Simulation summary

## beta-HfMo2O8 [C2/c]
GGA-PBEsol results
conventional cell volume: 563.4 Å³
number of atoms in the cell: 44

## wurtzite ILi
MACE-MPA-0+D3(BJ) (machine-learned potential) results
conventional cell volume: 123.5 Å³
number of atoms in the cell: 4

## Cd2HgMg2S4Se [Imm2]
PET-OMAD-S (machine-learned potential) results
conventional cell volume: 391.5 Å³
number of formula units Z: 2
volume per atom: 19.58 Å³

## NiRu3Si8 [Pm-3m]
GGA-PBE results
conventional cell volume: 176.6 Å³
number of atoms in the cell: 12
volume per atom: 14.72 Å³

## NiSi2P3 [Imm2]
HSE results
conventional cell volume (Z = 2): 204.9 Å³
volume per atom: 17.07 Å³

## O8Pb3Sr5 [Imm2]
r2SCAN+rVV10 results
conventional cell volume (Z = 2): 555.1 Å³

## Mn2Se8Zr3 [C2/m]
r2SCAN+rVV10 results
conventional cell volume (Z = 2): 631.8 Å³
volume per atom: 24.30 Å³

## Al3Co2F15 [P2/m]
r2SCAN+U results
conventional cell volume: 256.2 Å³
number of formula units Z: 1
volume per atom: 12.81 Å³

## Hf3InN [Pm-3m]
r²SCAN results
conventional cell volume: 88.25 Å³
number of atoms in the cell: 5
volume per atom: 17.65 Å³

## CGaZr2 [P6_3/mmc]
GGA-PBEsol results
conventional cell volume (Z = 2): 132.8 Å³

## GaSSeTl [P3m1]
MACE-MPA-0+D3(BJ) (machine-learned potential) results
conventional cell volume (8 atoms): 210.0 Å³

## Ag3O4P [P-43m]
vdW-DF2 results
conventional cell volume (8 atoms): 127.4 Å³

## Ni2Si [Fm-3m]
LAK results
conventional cell volume (Z = 4): 151.5 Å³

## Li4MgZnCd2As4 [I-42m]
HSEsol results
conventional cell volume: 456.0 Å³
number of formula units Z: 2

## Cu2O5Pb3 [Immm]
r²SCAN results
conventional cell volume: 291.0 Å³
number of atoms in the cell: 20

## GaMn [P2_13]
PET-OMat-S (machine-learned potential) results
conventional cell volume: 111.9 Å³
number of formula units Z: 4